DFT results

hexagonal sodium antimonide (space group P63/mmc, hexagonal), at 8 gigapascals | HSE06 | computed minimum vertical band gap: 1.765 eV; vs experiment: Na3Sb (hexagonal, Na3As type, P63/mmc): band gap = 1.1 eV (n-type)
Sm-Pd-Al compound SmPdAl (space group Pnma, orthorhombic) | r2SCAN | Al quadrupolar coupling magnitude: 4.17 MHz | highest Al NQR frequency: 1.24 MHz
CsBa2Cr2F11 (cesium barium chromium fluoride) (space group I4/mmm, tetragonal) | r2SCAN+U | ΔE_hull: 0.0 meV per atom | mass density: 4.34 g/cm3
Ag2HgSiTe2Se2(100) slab (space group C2, monoclinic), terminated by Ag over Te, from the bulk band edges | r2SCAN+rVV10 | surface electron affinity χ: 4.38 eV
orthorhombic Fe3B (space group Pnma) | r2SCAN | bulk modulus K: 210 GPa
K2Cu3US5 (potassium copper uranium sulfide) (space group Cmcm, orthorhombic), T/K = 300 | r2SCAN | third-order force as a percentage of the second-order force for classical thermal displacements: 23 | percentage share of four-phonon interactions in the scattering of heat-conducting phonons: 18 | coherences' conductivity κC as a percentage of total lattice thermal conductivity: 9
C17H12MnNO4 (space group P-1) | r2SCAN+rVV10 shifted to the HSE06 gap | E_onset (direct absorption, α = 1/μm): 3.35 eV | computed blueshift of the absorption onset from the bandgap: 0.01 eV | E_onset (direct absorption, α = 10/μm): 3.40 eV | direct optical absorption coefficient α at λ = 589 nm: 0.00 per μm | theoretical maximum power conversion efficiency of a 0.5 μm thick solar cell from direct absorption: 1.7 %
Im-3m Nb(100) on I41/a HfGeO4(001) | r2SCAN+rVV10 | shortest film–substrate distance: 2.21 Å | potential step due to the interface dipole: -0.404 eV
Hf-Rh-Zn compound HfRh3Zn2 (space group P-3m1, trigonal) | r2SCAN | relative increase in electrical resistivity with temperature at 300 K: 0.36 % per K | 77 K resistivity: 1.7 uOhm cm | lowest 8 nm nanowire resistivity among the three axes at 300 K: 28 uOhm cm | 300 K current-weighted mean free path of conduction electrons: 19 nm | Drude momentum relaxation time at 300 K: 28 fs | electronic thermal conductivity κe at 300 K estimated using the Wiedemann-Franz law: 71 W/mK
Ca-Pd-Cu-Sn compound CaPd4CuSn2 (space group R-3m, rhombohedral) | r2SCAN | zz component of the Ca electric-field-gradient tensor in its principal axis system: -1.16 ×10²¹ V/m² | EFG asymmetry parameter η at the Ca site: 0.00 | Ca quadrupolar coupling magnitude: 1.14 MHz | highest Ca NQR frequency: 0.244 MHz | zz component of the Cu electric-field-gradient tensor in its principal axis system: -1.38 ×10²¹ V/m² | EFG asymmetry parameter η at the Cu site: 0.00
amorphous Ge37Te56Se7 | r2SCAN+rVV10 (remark: a learned potential made the glass; this method failed its lab check; its conductivities tend to be low) | vibrational thermal conductivity at 100 K in the Allen–Feldman model: 0.130 W/mK | vibrational thermal conductivity at 150 K in the Allen–Feldman model: 0.135 W/mK | vibrational thermal conductivity at 200 K in the Allen–Feldman model: 0.137 W/mK | vibrational thermal conductivity at 250 K in the Allen–Feldman model: 0.138 W/mK | vibrational thermal conductivity at 400 K in the Allen–Feldman model: 0.139 W/mK | vibrational thermal conductivity at 500 K in the Allen–Feldman model: 0.139 W/mK
SrNiSi (strontium nickel silicide) (space group P4/nmm, tetragonal), biaxially strained by +0.5% in the (001) plane | r2SCAN | perpendicular strain ε⊥ along the (001) normal: -0.466 %
Hf-Co-Ni-Cu compound HfCoNiCu (space group Pmmm, orthorhombic) | r2SCAN | Re(ε) at 633 nm: 7.9 | imaginary part of the dielectric function at 633 nm: 43
Ta-Al-Sn compound Ta5Al2Sn (space group Fmmm, orthorhombic) | r2SCAN | interband ε2 averaged over 800–2500 nm: 33
alpha-rubidium telluride (space group Pnma, orthorhombic) | r2SCAN+rVV10 | maximum phonon wavenumber: 126 cm⁻¹ | highest LO phonon frequency at Γ: 126 cm⁻¹ | mean phonon frequency: 66 cm⁻¹ | Debye temp. (from avg. phonon frequency): 127 K | largest gap in the vibrational density of states (VDOS): 0 cm⁻¹ | zero-point vibrational energy (ZPVE): 12.3 meV per atom
Ta-Sn compound Ta5Sn (space group Cmmm, orthorhombic) | LDA | electronic DOS in a window of about ±0.2 eV centered on the Fermi energy: 0.755 states/eV per atom
calcium ferrite-type strontium indate, based on the r2SCAN crystal structure | evGW0 | computed bandgap energy: 4.04 eV; vs experiment: band gap = 3.6 eV (tunnel structure)
2H-CrS2 (space group P63/mmc), (0001) surface | r2SCAN | surface energy γ: 0.04 J/m^2
1,4-dichlorobenzene (C6H4Cl2) (space group P21/c, monoclinic) | r2SCAN+rVV10 | effective mass of electrons: 2.70 m_e
LiZnPS4 (space group I-4), at 300 K | r2SCAN | phonon thermal conductivity in the a direction inside one 100 nm grain: 2.7 W/mK | lattice thermal conductivity κL of an individual 100 nm crystallite along the b axis: 2.7 W/mK | lattice contribution to the thermal conductivity along c within one grain of size 100 nm: 3.2 W/mK
a-In-Ga-Sn-Hf-O (cation ratio In:Ga:Sn:Hf = 53:28:12:7) | r2SCAN+rVV10 (remark: a learned potential made the glass) | electronic dielectric constant: 4.21 | total static dielectric constant: 15.2
lanthanum orthoantimonate (LaSbO4) (space group P21/c, monoclinic), T/K = 300 | r2SCAN | 50% quantile of the κL-weighted phonon frequency distribution: 50 cm⁻¹ | 90% quantile of the κL-weighted phonon frequency distribution: 221 cm⁻¹
MnSb2F12 (space group P-1, triclinic) | r2SCAN+U+rVV10 | Pugh ratio (K/G): 1.66 | longitudinal sound velocity vL: 3.23 km/s | transverse sound velocity: 1.86 km/s | mean acoustic wave velocity: 2.07 km/s | T_Debye: 260 K | amorphous limit of the lattice thermal conductivity: 0.69 W/mK
BaSrCu2Se2F2 (space group P4mm, tetragonal), Li atom occupying a Sr lattice site (Li_Sr), in the growth environment that most promotes this defect | r2SCAN with HSE06 band edges | formation energy E_f of the defect with charge 0 for a Fermi level at the top of the valence band: 1.11 eV | formation energy E_f of the defect with charge -1 for a Fermi level at the top of the valence band: 1.21 eV
CaNdTe2 (calcium neodymium telluride) (space group P4/nmm, tetragonal) | r2SCAN+rVV10 | modulus of rigidity: 29 GPa | E: 75 GPa
Sr2Rh7P6 (space group P-421m) | r2SCAN | modulus of rigidity: 61.8 GPa | E: 162 GPa | Poisson's coefficient ν: 0.31 | mass density: 7.08 g/cm3 | incompressibility K: 141 GPa | universal elastic anisotropy index: 0.10
yttrium metaphosphate (YP3O9) (space group P21/m, monoclinic) | r2SCAN | Pugh ratio (K/G): 2.32 | longitudinal sound velocity vL: 5.53 km/s | transverse sound velocity: 2.89 km/s | mean acoustic wave velocity: 3.24 km/s | T_Debye: 395 K | amorphous limit of the lattice thermal conductivity: 1.1 W/mK
Cu2InAlSeS3 (space group P1, triclinic), holes | HSE06+SOC | Seebeck coefficient (1e+18 cm⁻³ doping, 900 K): 769 μV/K | Seebeck coefficient (1e+19 cm⁻³ doping, 900 K): 571 μV/K | Seebeck coefficient (1e+20 cm⁻³ doping, 900 K): 374 μV/K | Seebeck coefficient (1e+21 cm⁻³ doping, 900 K): 191 μV/K
γ-copper molybdate, T/K = 600 | r2SCAN | median velocity of phonons carrying heat along the worst-conducting direction: 1.7 km/s | median lifetime of heat-carrying phonons along the direction of lowest thermal conductivity: 3.3 ps
Rb2GaH5 (rubidium gallium hydride) (space group I4mm, tetragonal) | HISS | computed bandgap energy: 2.82 eV
La2Zn3GaGe4 (space group P-4m2), neutral La vacancy, 30-atom cell | r2SCAN | average outward displacement of the defect's nearest neighbors: -0.038 Å | maximum change in position of a host atom: 0.165 Å
Pr-Ni-Cd compound PrNi4Cd (space group F-43m, cubic), (100) surface, terminated by half a layer of Pr over 2 Ni | r2SCAN | work function: 2.91 eV